Simulation summary

With r2SCAN meta-GGA, we obtain for amorphous W33Ni25P25B17 (remark: a learned potential made the glass; this method failed its lab check) a κ_total at room temperature of 3.76 W/m-K, a charge-carrier thermal conductivity at room temperature of 3.32 W/m-K and a κL(300 K) of 0.45 W/m-K.